1. LiBaP in P6$_{3}$/mmc, (10-10) surface: the study of adsorption in HSE06+D4 (starting from r²SCAN's structures) C adsorption energy (HSE06+D4) 4.00 eV